First-principles data

Ca2FeTaO6 (space group P2_1/m), (10-1)-oriented surface
functional: r2SCAN
surface energy σ: 1.06 J/m2

Zr3Ta2SiB8 (space group P-6m2), (10-15)-oriented surface
functional: r2SCAN
surface energy σ: 2.71 J/m2

CaN (space group C2/m), (001) surface, ending in Ca over N
functional: r2SCAN
surface energy σ: 0.77 J/m2

V7Cr (space group I4/mmm), (100)-oriented surface, 4.2 Å thick film
functional: r2SCAN
surface energy σ: 2.76 J/m2

TaRhGe (space group Pnma), (210)-oriented surface
functional: r2SCAN
surface energy σ: 1.99 J/m2

RhPt2Al3 (space group P4/mmm), (110)-oriented surface, 4.1 Å thick film
functional: optB86b-vdW
remark: doubtful: it includes the strain energy of another functional's geometry
surface energy σ: 1.82 J/m2

Cs5P2I2 (space group Cmce), (112) surface
functional: r2SCAN+rVV10
remark: may be polar
surface energy σ: 0.28 J/m2

CrB-type MnB, (100)-oriented surface, 7.3 Å thick film
functional: HSE06
remark: doubtful: it includes the strain energy of another functional's geometry
surface energy σ: 2.62 J/m2

Ni2SeTe2 (space group P-1), (001)-oriented surface, 14.9 Å thick film
functional: r2SCAN
surface energy σ: 0.20 J/m2

Ga2Ge2O7 (space group C2/m), (010)-oriented surface, outermost layer Ga, subsurface 2 O
functional: r2SCAN
surface energy σ: 0.92 J/m2

BiSc6S4 (space group Cmcm), (131)-oriented surface
functional: r2SCAN+rVV10
remark: perhaps lowered by a distortion
surface energy σ: 1.01 J/m2

GaSn9 (space group I-4), (321) surface
functional: r2SCAN
surface energy σ: 0.67 J/m2

LaPd2Au (space group Pmma), (001) surface, 20.5 Å film
functional: SOGGA
remark: doubtful: it includes the strain energy of another functional's geometry
surface energy σ: 1.13 J/m2

CrCoAl2 (space group P4/mmm), (101)-oriented surface
functional: PBEsol
surface energy σ: 2.21 J/m2

Cs8Ga27Sb19 (space group R3), (12-32)-oriented surface
functional: r2SCAN+rVV10
surface energy σ: 0.66 J/m2

Ga2AlAsTe3 (space group Cm), (100)-oriented surface
functional: r2SCAN
remark: may be polar
surface energy σ: 0.42 J/m2

ScZr4N4 (space group I4/m), (100)-oriented surface
functional: r2SCAN
surface energy σ: 1.96 J/m2

ZrNi4Ge2 (space group P4_2/mnm), (221)-oriented surface, spin-restricted
functional: LDA
surface energy σ: 2.10 J/m2

Al3O3N (space group Pnma), (100) surface, ending in half a plane of Al2O2 over AlON
functional: r2SCAN
surface energy σ: 2.52 J/m2

ScMn2Ga5 (space group I4/mmm), (001)-oriented surface
functional: r2SCAN
surface energy σ: 1.29 J/m2

Ba4N2HBr (space group R-3m), (11-20)-oriented surface, 6.0 Å thick film
functional: LDA
remark: doubtful: it includes the strain energy of another functional's geometry
surface energy σ: 0.86 J/m2

HoScB4 (space group P6/mmm), (10-12)-oriented surface
functional: r2SCAN
surface energy σ: 2.16 J/m2

LuYCo2C2 (space group P-4m2), (103)-oriented surface
functional: r2SCAN
surface energy σ: 2.16 J/m2

CsRbC2O4 (space group P21/c), (102) surface
functional: r2SCAN+rVV10
remark: perhaps lowered by a distortion
surface energy σ: 0.30 J/m2

Pb2BiAsTe2 (space group C2/c), (110) surface
functional: r2SCAN+rVV10
surface energy σ: 0.45 J/m2

Ni5P4 (space group P3m1), (11-21)-oriented surface, spin-restricted
functional: r2SCAN
surface energy σ: 0.85 J/m2

ScHf2N3 (space group P6_3mc), (10-11)-oriented surface
functional: r2SCAN
surface energy σ: 2.15 J/m2

Ni3Si4 (space group C2/m), (001)-oriented surface, 17.9 Å thick film
functional: HISS
remark: doubtful: it includes the strain energy of another functional's geometry
surface energy σ: 1.58 J/m2

FeCo3Ge (space group R3m), (11-20)-oriented surface
functional: r2SCAN
surface energy σ: 1.93 J/m2

TaCo6Ga (space group Fm-3m), (111) surface
functional: r2SCAN
surface energy σ: 2.02 J/m2

InPO4 (space group Pnma), (021)-oriented surface
functional: r2SCAN
remark: perhaps lowered by a distortion
surface energy σ: 0.81 J/m2

Ba3IrO5 (space group Immm), (100)-oriented surface, outermost layer Ba3IrO5, subsurface Ba3IrO5
functional: r2SCAN
surface energy σ: 0.95 J/m2